Simulation summary

thallium hexafluoroantimonate (TlSbF6) in C2/m, -1% biaxial strain in the (001) plane
functional: HSE06
calculated smallest direct gap: 5.549 eV

gadolinium pyrosilicate (Gd2Si2O7) in C2/m
functional: r2SCAN
energy above hull: 9 meV/atom
cohesive energy: 6.82 eV/atom
density: 5.41 g/cm³
expt.: Gd2Si2O7 (type E (orthorhombic), Pna21): density = 5.38 g/cm³ (powder, 293 K, pycnometer)